Simulation summary

RbGa2Bi2 (space group No. 139)
functional: r2SCAN+rVV10
unscreened plasma energy of free electrons: 3.76 eV
least unscreened plasma energy over polarisations: 0.81 eV
lowest plasmon: 1.07 eV
width of clear window above plasmon: 0.00 eV
sunlight absorbed by an opaque piece: 56 %
daylight through a 10 nm film: 33 %

BaRhSn2 (space group Cmcm)
functional: DFT (r2SCAN)
unscreened plasma energy of free electrons: 3.99 eV
least unscreened plasma energy over polarisations: 2.94 eV
lowest plasmon: 11.75 eV
sunlight absorbed by an opaque piece: 49 %
daylight through a 10 nm film: 40 %
width of hyperbolic range: 0.00 eV

BaPdBiSb (space group No. 63)
functional: r2SCAN+rVV10
unscreened plasma energy of free electrons: 3.61 eV
least unscreened plasma energy over polarisations: 2.19 eV
lowest plasmon: 10.87 eV
plasmonic quality −ε1/ε2 at 633 nm: 0.11
sunlight absorbed by an opaque piece: 45 %
daylight through a 10 nm film: 41 %

Ni2AsTe2 (space group No. 194)
functional: r2SCAN+rVV10
unscreened plasma energy of free electrons: 4.27 eV
least unscreened plasma energy over polarisations: 2.35 eV
lowest plasmon: 18.65 eV
plasmonic quality −ε1/ε2 at 633 nm: 0.22
sunlight absorbed by an opaque piece: 39 %
daylight through a 10 nm film: 21 %

Ca2MgAl (space group No. 225)
functional: DFT (r2SCAN)
unscreened plasma energy of free electrons: 4.61 eV
lowest plasmon: 10.94 eV
plasmonic quality −ε1/ε2 at 633 nm: 0.09
sunlight absorbed by an opaque piece: 38 %
daylight through a 10 nm film: 24 %
mean interband ε2 from 800 to 2500 nm: 26

LaNiPdSnAs (space group P4/nmm)
functional: DFT (r2SCAN)
unscreened plasma energy of free electrons: 3.60 eV
least unscreened plasma energy over polarisations: 1.79 eV
lowest plasmon: 13.68 eV
plasmonic quality −ε1/ε2 at 633 nm: 0.22
sunlight absorbed by an opaque piece: 43 %
daylight through a 10 nm film: 33 %

AgSn3Se4 (space group I4/mmm)
functional: r2SCAN+rVV10
unscreened plasma energy of free electrons: 3.58 eV
least unscreened plasma energy over polarisations: 3.38 eV
lowest plasmon: 15.66 eV
sunlight absorbed by an opaque piece: 49 %
daylight through a 10 nm film: 17 %
width of hyperbolic range: 0.00 eV

BAM (MgAlB14)
functional: DFT (r2SCAN)
unscreened plasma energy of free electrons: 2.75 eV
least unscreened plasma energy over polarisations: 2.19 eV
sunlight absorbed by an opaque piece: 70 %
daylight through a 10 nm film: 73 %
width of hyperbolic range: 0.21 eV
mean interband ε2 from 800 to 2500 nm: 5.5

Fe15Ir (space group No. 221)
functional: DFT (r2SCAN)
unscreened plasma energy of free electrons: 5.22 eV
plasmonic quality −ε1/ε2 at 633 nm: 0.07
sunlight absorbed by an opaque piece: 39 %
daylight through a 10 nm film: 24 %
mean interband ε2 from 800 to 2500 nm: 27

BiMn6O8(PO4) (space group No. 216)
functional: r2SCAN+U
unscreened plasma energy of free electrons: 1.41 eV
sunlight absorbed by an opaque piece: 82 %
daylight through a 10 nm film: 77 %
mean interband ε2 from 800 to 2500 nm: 2.5

Ca3Zn2Al7 (space group No. 166)
functional: DFT (r2SCAN)
unscreened plasma energy of free electrons: 4.81 eV
least unscreened plasma energy over polarisations: 4.11 eV
lowest plasmon: 13.31 eV
plasmonic quality −ε1/ε2 at 633 nm: 0.35
sunlight absorbed by an opaque piece: 32 %
daylight through a 10 nm film: 17 %

B2 YAu (space group No. 221)
functional: DFT (r2SCAN)
unscreened plasma energy of free electrons: 5.55 eV
lowest plasmon: 11.09 eV
plasmonic quality −ε1/ε2 at 633 nm: 0.52
sunlight absorbed by an opaque piece: 38 %
daylight through a 10 nm film: 53 %
mean interband ε2 from 800 to 2500 nm: 27

La2Pd3AgAs4 (space group P-4m2)
functional: DFT (r2SCAN)
unscreened plasma energy of free electrons: 3.46 eV
least unscreened plasma energy over polarisations: 2.54 eV
lowest plasmon: 12.95 eV
sunlight absorbed by an opaque piece: 48 %
daylight through a 10 nm film: 29 %
width of hyperbolic range: 0.00 eV

Ag2AuZn (space group No. 139)
functional: DFT (r2SCAN)
unscreened plasma energy of free electrons: 8.22 eV
least unscreened plasma energy over polarisations: 7.60 eV
plasmonic quality −ε1/ε2 at 633 nm: 5.2
sunlight absorbed by an opaque piece: 13 %
daylight through a 10 nm film: 47 %
width of hyperbolic range: 0.00 eV

ScCu2Zn (space group No. 225)
functional: DFT (r2SCAN)
unscreened plasma energy of free electrons: 5.66 eV
lowest plasmon: 13.49 eV
plasmonic quality −ε1/ε2 at 633 nm: 1.2
sunlight absorbed by an opaque piece: 34 %
daylight through a 10 nm film: 55 %
mean interband ε2 from 800 to 2500 nm: 31

In2Ga7 (space group P-31m)
functional: DFT (r2SCAN)
unscreened plasma energy of free electrons: 9.49 eV
least unscreened plasma energy over polarisations: 8.68 eV
lowest plasmon: 12.89 eV
plasmonic quality −ε1/ε2 at 633 nm: 0.64
sunlight absorbed by an opaque piece: 16 %
daylight through a 10 nm film: 8 %